DFT results

r2SCAN meta-GGA predicts that Cu3Pt4Rh (I4/mmm) has a resistivity times mean free path along worst axis of 17.6 ×10⁻¹⁶ Ω m².
r2SCAN meta-GGA gives SnHfMg2O6 (R3) an elastic constant (C11) of 316 GPa, an elastic constant (C12) of 123 GPa, an elastic constant (C13) of 106 GPa, an elastic constant (C33) of 284 GPa, an elastic constant (C44) of 104 GPa and an elastic constant (C14) of 2.9 GPa.
r2SCAN meta-GGA predicts that Ir5NiS8 (F-43m) has a nearest neighbours (Ni–S) of 2.21 Å and a nearest neighbours (Ir–S) of 2.27 Å.
r2SCAN meta-GGA predicts that MnCrSb2 (P-3m1) has an interband ε2 (3 eV) of 12 and an interband ε2 (5 eV) of 8.6.
r2SCAN meta-GGA gives AlRh4Mg3 (P4/mmm) a field gradient Vzz (Al) of -0.44 ×10²¹ V/m², a field gradient's asymmetry (Al) of 0.00, a quadrupole coupling size (Al) of 1.57 MHz and a highest NQR line (Al) of 0.470 MHz.
MACE-MPA-0 (machine-learned potential) gives IrMn5 (Cmmm) a volume of 12 Å³ per atom.
r²SCAN+rVV10 with HSE06 band edges gives an interstitial hydrogen atom (H_i) in Zn3CdSe4 (P-4m2) a zero phonon line (electron capture at charge 0) of 1.07 eV, a relaxation energy (electron capture at charge 0) of 0.80 eV, a mean phonon energy (electron capture at charge 0) of 37 meV, a lower bound on the Huang Rhys factor (electron capture at charge 0) of 21.8 and a classical barrier to nonradiative capture (electron capture at charge 0) of 0.02 eV.
DFT (PBEsol) predicts that Y8Rh5C12 (C2/m) has an electron phonon coupling lambda of 0.48, a three lowest branches share of lambda of 43 %, a superconducting temperature of 0.62 K, a superconducting temperature anisotropic of 0.78 K, a superconducting temperature by McMillan's formula of 0.84 K and a superconducting temperature by Allen and Dynes formula of 0.85 K.
HSE06 hybrid DFT gives PbSnMg2S2Se2 (Cm) (+2% [001] uniaxial strain) a calculated band gap of 1.6 eV.
DFT (PBEsol) gives Al4P3As (R3m) (under 8 GPa) a lowest optical phonon at the zone centre (negative if imaginary) of 57.82 cm⁻¹, a mean lattice thermal conductivity at 300 K of 32.75 W/(m K), a lattice thermal conductivity across the c axis at 300 K of 38.22 W/(m K) and a mean lattice thermal conductivity at 300 K with a single isotope of each element of 32.75 W/(m K).
HSE06 hybrid DFT predicts that a neutral tantalum-site vacancy (VTa) (3-fold site) in GaTa3C2 (P6_3/mmc) (48-atom supercell, elemental reference states) (remark: doubtful: it includes the strain energy of another functional's geometry) has a defect formation energy of 3.4 eV.
r2SCAN meta-GGA predicts that Ni3Nb2Si (R-3m) has a volume of 13 Å³ per atom.
r2SCAN meta-GGA predicts that Pt3TlO4 (Fm-3m) has an energy above hull of 0.0 meV/atom, a cohesive energy of 4.49 eV/atom, a density of 12.48 g/cm³ and a formation energy with spin-orbit coupling of -0.654 eV/atom.
DFT (PBEsol) predicts that the Mo5Ta4Ti(101) surface (P4/mmm) (9.4 Å thin film) has a surface energy of 3.3 J/m².
r²SCAN with HSE06 band edges predicts that a tungsten-for-niobium substitution (WNb) in NbTaCu6Se8 (F-43m) (remark: further charges may be stable) has a unpaired electrons (charge +1) of 0.00 and a unpaired electrons (charge 0) of 1.
r2SCAN meta-GGA gives Hf2BBi (P6_3/mmc) a quadrupole coupling size (B) of 0.094 MHz, a highest NQR line (B) of 0.047 MHz, a field gradient Vzz (Bi) of -62.1 ×10²¹ V/m², a field gradient's asymmetry (Bi) of 0.00, a quadrupole coupling size (Bi) of 634 MHz and a highest NQR line (Bi) of 106 MHz.
r²SCAN+U gives CaCrTiP3O12 (R3c) (300 K) a median free path (heat carriers) of 2.8 nm, a median speed (heat carriers) of 2.5 km/s and a median lifetime (heat carriers) of 1.3 ps.
r²SCAN+U+rVV10 predicts that kambaldaite (NaNi4(CO3)3(OH)3·3H2O) has a hole mass (along c) of 4.7 m_e.
an independent-particle absorption spectrum (r²SCAN, shifted to HSE06's gap) predicts that SiSe (Pnma) has a calculated height of the onset of absorption above the band gap of 1.07 eV, a birefringence at 589 nm of 0.579 and a refractive index at 589 nm of 4.47.
HSE06 hybrid DFT predicts that the Cd2MgS3(110) surface (Cmc2_1) (top layer MgCdS2, then MgCdS2, from the bulk band edges) has a surface electron affinity of 4.0 eV.
r2SCAN meta-GGA predicts that ZrGeF6 (Fm-3m) has a bulk over shear modulus of 3.64, a longitudinal sound speed of 5.40 km/s, a transverse sound speed of 2.42 km/s, a mean sound speed of 2.73 km/s, a Debye temperature of 304 K and a minimum lattice thermal conductivity of 0.79 W/(m K).
r2SCAN meta-GGA gives Al3CoZr (Pnma) a states at the Fermi level of 0.59 per eV per atom.
r²SCAN+rVV10 predicts that amorphous Ti42Te58 oxide (remark: a learned potential made the glass; this method failed its lab check; its conductivities tend to be low) has a Allen-Feldman thermal conductivity (100 K) of 0.336 W/(m K), a Allen-Feldman thermal conductivity (150 K) of 0.457 W/(m K), a Allen-Feldman thermal conductivity (200 K) of 0.545 W/(m K), a Allen-Feldman thermal conductivity (250 K) of 0.610 W/(m K), a Allen-Feldman thermal conductivity (400 K) of 0.717 W/(m K) and a Allen-Feldman thermal conductivity (500 K) of 0.751 W/(m K).
r2SCAN meta-GGA predicts that AlRu2FeSc2 (Cmcm) has a density of 6.50 g/cm³, an energy above competing phases of 41 meV/atom, a cohesive energy of 5.32 eV/atom and a states at Fermi level of 0.68 per eV per atom.
OFR2 predicts that Pt2B (P6_3/mmc) (biaxially strained by +1.5% in the (0001) plane) has a volume of 13 Å³ per atom.
r2SCAN meta-GGA gives Ru2SrO8 (R-3) a net moment of 0.2 μB per atom.
vdW-DF2 gives RuMn5 (Amm2) a density of states within about 0.2 eV of the Fermi level of 1.465 states/eV per atom.
r²SCAN+U predicts that Mn2O3 (R-3) has an elastic constant (C15) of 4.8 GPa.
r2SCAN meta-GGA gives Pd2ScGe (Cmcm) an energy of formation of -0.8 eV per atom.
HSE06 hybrid DFT predicts that a fluorine–oxygen defect pair (F_O–O_i) in ZrHfO4 (Pc) (ordered alloy structure) (remark: F_O–O_i(-1) has rearranged away from the named sites) has a binding energy (positive if they attract) (F_O(+1) + O_i(-2) → F_O–O_i(-1)) of 0.98 eV.
r²SCAN+D3(BJ)-ATM gives InNaSe2 (I-42d) a highest zone-centre vibration of the computed cell of 223.2 cm⁻¹.
r2SCAN meta-GGA gives HfO2 (Pmn21) a mean on site force constant (Hf) of 365 N/m and a mean on site force constant (O) of 230 N/m.